When tetragonal Pb₃S₂Se [I4/mmm, tetragonal] is calculated with MACE-MPA-0 (machine-learned potential), the cell volume (12 atoms) is 339.6 Å³.
We ran PBEsol on orthorhombic Mn₂CoO₃ [Immm, orthorhombic] and found that its cell volume is 116.6 Å³, its number of atoms in the cell is 12 and its volume per atom is 9.718 Å³.
When MgB7 [Imma] is calculated with r2SCAN+rVV10, the cell volume is 502.4 Å³, the number of formula units Z is 8 and the volume per atom is 7.850 Å³.
We ran SevenNet-0 (machine-learned potential) on tetragonal MnFePt₆ [P4/mmm, tetragonal] and found that its cell volume (8 atoms) is 119.6 Å³.
We ran PBEsol, at 300 K with vibrations, on the crystal relaxed again in that on titanium tin carbide MAX phase [P6₃/mmc, hexagonal] and found that its cell volume (8 atoms) is 117.5 Å³.
When hexagonal SrNi₄Cu [P6̄m2, hexagonal] is calculated with r2SCAN, the cell volume is 86.04 Å³, the number of atoms in the cell is 6 and the volume per atom is 14.34 Å³.
When tetragonal potassium palladium(II) chloride [P4/mmm, tetragonal] is calculated with r2SCAN, the cell volume (7 atoms) is 204.4 Å³.
We ran PBEsol on tetragonal CuFe₂Co₂Ni₇ [P4̄m2, tetragonal] and found that its cell volume (Z = 1) is 127.7 Å³.
We ran r2SCAN on La2ZrS5 [C2/c] and found that its cell volume is 768.3 Å³ and its number of formula units Z is 4.
We ran PET-OMAD-S (machine-learned potential) on Ti3C2Ge [P63/mmc] and found that its cell volume is 144.0 Å³ and its number of atoms in the cell is 12.
When tetragonal NaLiAg₂S₂ [P4̄m2, tetragonal] is calculated with HSE06, the cell volume is 116.2 Å³, the number of formula units Z is 1 and the volume per atom is 19.37 Å³.
When tetragonal BaZn₃In [I4mm, tetragonal] is calculated with HSE06, the cell volume is 246.8 Å³ and the number of formula units Z is 2.
When triclinic FeSnF₆ [P1̄, triclinic] is calculated with r2SCAN+U, the cell volume (8 atoms) is 110.0 Å³.
When chrysoberyl (beryllium aluminum oxide) is calculated with vdW-DF-cx, the cell volume is 231.0 Å³, the number of atoms in the cell is 28 and the volume per atom is 8.250 Å³.
We ran PBEsol on tetragonal Pd₂Be [I4/mmm, tetragonal] and found that its cell volume (6 atoms) is 72.78 Å³.
We ran LDA on cubic KLi₂Sb [Fm3̄m, cubic] and found that its cell volume (16 atoms) is 339.7 Å³.
When orthorhombic Zr₃Co [Cmcm, orthorhombic] is calculated with HSE03, the cell volume (16 atoms) is 316.4 Å³.
We ran MACE-MPA-0 (machine-learned potential) on trigonal Hg₂Be₂SeTe₃ [P3m1, trigonal] and found that its cell volume is 224.4 Å³ and its number of formula units Z is 1.
When monoclinic SnMo₂O₇ [P2₁/c, monoclinic] is calculated with r2SCAN+rVV10, the cell volume is 936.8 Å³ and the number of atoms in the cell is 80.
We ran r2SCAN on rhombohedral Ti₄IrNi₃ [R3̄m, rhombohedral] and found that its cell volume (hexagonal axes) is 329.8 Å³ and its number of atoms in the cell is 24.
When cubic YPb₃ [Pm3̄m, cubic] is calculated with LDA, the cell volume is 107.8 Å³ and the number of atoms in the cell is 4.
When rhombohedral Ba₃Pb₂Cl₁₀ [R3̄m, rhombohedral] is calculated with r2SCAN+rVV10, the cell volume (hexagonal axes) is 1375 Å³, the number of formula units Z is 3 and the volume per atom is 30.56 Å³.
When monoclinic Ir₃Te₈ [P2/m, monoclinic] is calculated with vdW-DF-cx, the cell volume is 278.6 Å³ and the number of formula units Z is 1.
When monoclinic Mg₂CoZn₂Cd [C2/m, monoclinic] is calculated with PET-OMat-S (machine-learned potential), the cell volume (Z = 2) is 202.5 Å³.
When monoclinic Hg₂OCl [P2/c, monoclinic] is calculated with r2SCAN+rVV10, the cell volume (16 atoms) is 340.3 Å³.
When C3H5ClN2Se [P21/c] is calculated with rVV10, the cell volume (48 atoms) is 613.7 Å³.
When α-beryllium sulphate is calculated with r2SCAN, the cell volume is 139.4 Å³, the number of formula units Z is 2 and the volume per atom is 11.62 Å³.
When Na5InS4 [P21/m] is calculated with r2SCAN, the cell volume (Z = 2) is 464.2 Å³.
When trigonal ZrHf₃Al₂C₂ [P3m1, trigonal] is calculated with r2SCAN+rVV10, the cell volume (8 atoms) is 133.0 Å³.
We ran LDA on trigonal hafnium(IV) telluride [P3̄m1, trigonal] and found that its cell volume (Z = 1) is 82.29 Å³.
We ran r2SCAN on orthorhombic LuIn₂S₄ [Imma, orthorhombic] and found that its cell volume is 686.7 Å³ and its number of atoms in the cell is 28.
When rhombohedral MgCdHg₃Se₅ [R3m, rhombohedral] is calculated with r2SCAN, the cell volume (hexagonal axes) is 862.2 Å³ and the number of formula units Z is 3.